Calculated properties

r²SCAN+U shifted to the HSE06 gap run on Na2MnGeO4 [Pc] finished: photon energy hν at the 1 per micron onset of direct absorption = 3.48 eV, theoretical offset of the absorption onset above the band gap = 0.11 eV, photon energy hν at the 10 per micron onset of direct absorption = 5.83 eV, direct absorption coefficient at 589 nm = 0.00 per μm, ideal solar cell efficiency η (thickness L = 0.5 μm, direct absorption) = 1.3 %
r²SCAN shifted to the HSE06 gap + spin-orbit coupling run on Tl3IF2 [P21/m] finished: photon energy hν at the 1 per micron onset of direct absorption = 3.12 eV, theoretical offset of the absorption onset above the band gap = 0.33 eV, photon energy hν at the 10 per micron onset of direct absorption = 3.38 eV, direct absorption coefficient at 589 nm = 0.00 per μm, ideal solar cell efficiency η (thickness L = 0.5 μm, direct absorption) = 3.2 %
r²SCAN shifted to the HSE06 gap run on Li2Sn(OH)6·2H2O [No. 14] finished: photon energy hν at the 1 per micron onset of direct absorption = 6.37 eV, theoretical offset of the absorption onset above the band gap = 0.27 eV, photon energy hν at the 10 per micron onset of direct absorption = 7.00 eV, direct absorption coefficient at 589 nm = 0.00 per μm, ideal solar cell efficiency η (thickness L = 0.5 μm, direct absorption) = 0.0 %
r²SCAN shifted to the HSE06 gap run on BaZnCm2O5 [No. 140] finished: photon energy hν at the 1 per micron onset of direct absorption = 4.83 eV, theoretical offset of the absorption onset above the band gap = 0.35 eV, photon energy hν at the 10 per micron onset of direct absorption = 5.03 eV, direct absorption coefficient at 589 nm = 0.00 per μm, ideal solar cell efficiency η (thickness L = 0.5 μm, direct absorption) = 0.0 %
r²SCAN+rVV10 shifted to the HSE06 gap run on FK2RbTe [No. 123] finished: photon energy hν at the 1 per micron onset of direct absorption = 3.31 eV, theoretical offset of the absorption onset above the band gap = 0.07 eV, photon energy hν at the 10 per micron onset of direct absorption = 3.91 eV, direct absorption coefficient at 589 nm = 0.00 per μm, ideal solar cell efficiency η (thickness L = 0.5 μm, direct absorption) = 2.2 %
r²SCAN+rVV10 shifted to the HSE06 gap run on C14H13N3O2S [No. 2] finished: photon energy hν at the 1 per micron onset of direct absorption = 3.36 eV, theoretical offset of the absorption onset above the band gap = 0.01 eV, photon energy hν at the 10 per micron onset of direct absorption = 3.36 eV, direct absorption coefficient at 589 nm = 0.00 per μm, ideal solar cell efficiency η (thickness L = 0.5 μm, direct absorption) = 1.7 %
r²SCAN shifted to the HSE06 gap run on hafnium tetrafluoride (HfF4) [No. 141] finished: photon energy hν at the 1 per micron onset of direct absorption = 9.29 eV, theoretical offset of the absorption onset above the band gap = 0.23 eV, photon energy hν at the 10 per micron onset of direct absorption = 9.87 eV, direct absorption coefficient at 589 nm = 0.00 per μm, ideal solar cell efficiency η (thickness L = 0.5 μm, direct absorption) = 0.0 %
r²SCAN+U shifted to the HSE06 gap run on NiWO4 [P2/c] finished: photon energy hν at the 1 per micron onset of direct absorption = 4.16 eV, theoretical offset of the absorption onset above the band gap = 0.18 eV, photon energy hν at the 10 per micron onset of direct absorption = 4.27 eV, direct absorption coefficient at 589 nm = 0.00 per μm, ideal solar cell efficiency η (thickness L = 0.5 μm, direct absorption) = 0.0 %
r²SCAN+rVV10 shifted to the HSE06 gap run on C4H5F2NO2 [P21/c] finished: photon energy hν at the 1 per micron onset of direct absorption = 7.36 eV, theoretical offset of the absorption onset above the band gap = 0.16 eV, photon energy hν at the 10 per micron onset of direct absorption = 7.47 eV, direct absorption coefficient at 589 nm = 0.00 per μm, ideal solar cell efficiency η (thickness L = 0.5 μm, direct absorption) = 0.0 %
r²SCAN shifted to the HSE06 gap run on Ga2O8Si2Sr feldspar finished: photon energy hν at the 1 per micron onset of direct absorption = 6.57 eV, theoretical offset of the absorption onset above the band gap = 0.71 eV, photon energy hν at the 10 per micron onset of direct absorption = 7.20 eV, direct absorption coefficient at 589 nm = 0.00 per μm, ideal solar cell efficiency η (thickness L = 0.5 μm, direct absorption) = 0.0 %
r²SCAN+U+rVV10 shifted to the HSE06 gap run on Br6CsIrNi [No. 149] finished: photon energy hν at the 1 per micron onset of direct absorption = 3.27 eV, theoretical offset of the absorption onset above the band gap = 0.07 eV, photon energy hν at the 10 per micron onset of direct absorption = 3.55 eV, direct absorption coefficient at 589 nm = 0.00 per μm, ideal solar cell efficiency η (thickness L = 0.5 μm, direct absorption) = 2.3 %
r²SCAN+rVV10 shifted to the HSE06 gap run on C2H5LiO2 [No. 61] finished: photon energy hν at the 1 per micron onset of direct absorption = 6.80 eV, theoretical offset of the absorption onset above the band gap = 0.11 eV, photon energy hν at the 10 per micron onset of direct absorption = 7.34 eV, direct absorption coefficient at 589 nm = 0.00 per μm, ideal solar cell efficiency η (thickness L = 0.5 μm, direct absorption) = 0.0 %
r²SCAN+rVV10 shifted to the HSE06 gap run on C8H8ClCuN2 [P-1] finished: photon energy hν at the 1 per micron onset of direct absorption = 4.48 eV, theoretical offset of the absorption onset above the band gap = 0.13 eV, photon energy hν at the 10 per micron onset of direct absorption = 4.68 eV, direct absorption coefficient at 589 nm = 0.00 per μm, ideal solar cell efficiency η (thickness L = 0.5 μm, direct absorption) = 0.0 %
r²SCAN shifted to the HSE06 gap run on C4GeLaN8Rb [No. 82] finished: photon energy hν at the 1 per micron onset of direct absorption = 5.47 eV, theoretical offset of the absorption onset above the band gap = 0.44 eV, photon energy hν at the 10 per micron onset of direct absorption = 5.62 eV, direct absorption coefficient at 589 nm = 0.00 per μm, ideal solar cell efficiency η (thickness L = 0.5 μm, direct absorption) = 0.0 %
r²SCAN+rVV10 shifted to the HSE06 gap run on C11H12ClF3N2O2RuS [No. 2] finished: photon energy hν at the 1 per micron onset of direct absorption = 4.13 eV, theoretical offset of the absorption onset above the band gap = 0.06 eV, photon energy hν at the 10 per micron onset of direct absorption = 4.56 eV, direct absorption coefficient at 589 nm = 0.00 per μm, ideal solar cell efficiency η (thickness L = 0.5 μm, direct absorption) = 0.0 %
r²SCAN+rVV10 shifted to the HSE06 gap run on CoK2Se2 [No. 72] finished: photon energy hν at the 1 per micron onset of direct absorption = 3.47 eV, theoretical offset of the absorption onset above the band gap = 0.02 eV, photon energy hν at the 10 per micron onset of direct absorption = 3.48 eV, direct absorption coefficient at 589 nm = 0.00 per μm, ideal solar cell efficiency η (thickness L = 0.5 μm, direct absorption) = 1.4 %
r²SCAN shifted to the HSE06 gap run on B9Cs4S9 [No. 2] finished: photon energy hν at the 1 per micron onset of direct absorption = 4.26 eV, theoretical offset of the absorption onset above the band gap = 0.13 eV, photon energy hν at the 10 per micron onset of direct absorption = 4.57 eV, direct absorption coefficient at 589 nm = 0.00 per μm, ideal solar cell efficiency η (thickness L = 0.5 μm, direct absorption) = 0.0 %
r²SCAN shifted to the HSE06 gap run on Ba3IrO6Sc [No. 167] finished: photon energy hν at the 1 per micron onset of direct absorption = 3.55 eV, theoretical offset of the absorption onset above the band gap = 0.00 eV, photon energy hν at the 10 per micron onset of direct absorption = 3.78 eV, direct absorption coefficient at 589 nm = 0.00 per μm, ideal solar cell efficiency η (thickness L = 0.5 μm, direct absorption) = 1.0 %
r²SCAN shifted to the HSE06 gap run on B6BrCs3H12S4 [No. 186] finished: photon energy hν at the 1 per micron onset of direct absorption = 6.08 eV, theoretical offset of the absorption onset above the band gap = 0.06 eV, photon energy hν at the 10 per micron onset of direct absorption = 6.20 eV, direct absorption coefficient at 589 nm = 0.00 per μm, ideal solar cell efficiency η (thickness L = 0.5 μm, direct absorption) = 0.0 %
r²SCAN shifted to the HSE06 gap run on InSb(P2O7)2 [Pna21] finished: photon energy hν at the 1 per micron onset of direct absorption = 5.71 eV, theoretical offset of the absorption onset above the band gap = 0.39 eV, photon energy hν at the 10 per micron onset of direct absorption = 6.40 eV, direct absorption coefficient at 589 nm = 0.00 per μm, ideal solar cell efficiency η (thickness L = 0.5 μm, direct absorption) = 0.0 %
r²SCAN shifted to the HSE06 gap run on O6TeW [No. 14] finished: photon energy hν at the 1 per micron onset of direct absorption = 3.88 eV, theoretical offset of the absorption onset above the band gap = 0.54 eV, photon energy hν at the 10 per micron onset of direct absorption = 4.22 eV, direct absorption coefficient at 589 nm = 0.00 per μm, ideal solar cell efficiency η (thickness L = 0.5 μm, direct absorption) = 0.1 %
r²SCAN shifted to the HSE06 gap run on AgAlMg2S4 [No. 121] finished: photon energy hν at the 1 per micron onset of direct absorption = 3.86 eV, theoretical offset of the absorption onset above the band gap = 0.32 eV, photon energy hν at the 10 per micron onset of direct absorption = 4.64 eV, direct absorption coefficient at 589 nm = 0.00 per μm, ideal solar cell efficiency η (thickness L = 0.5 μm, direct absorption) = 0.2 %
r²SCAN+U shifted to the HSE06 gap run on F8HfV2 [No. 12] finished: photon energy hν at the 1 per micron onset of direct absorption = 4.14 eV, theoretical offset of the absorption onset above the band gap = 0.45 eV, photon energy hν at the 10 per micron onset of direct absorption = 4.24 eV, direct absorption coefficient at 589 nm = 0.00 per μm, ideal solar cell efficiency η (thickness L = 0.5 μm, direct absorption) = 0.0 %
r²SCAN+rVV10 shifted to the HSE06 gap run on C12H10N4O6 [No. 15] finished: photon energy hν at the 1 per micron onset of direct absorption = 2.88 eV, theoretical offset of the absorption onset above the band gap = 0.01 eV, photon energy hν at the 10 per micron onset of direct absorption = 2.98 eV, direct absorption coefficient at 589 nm = 0.00 per μm, ideal solar cell efficiency η (thickness L = 0.5 μm, direct absorption) = 5.9 %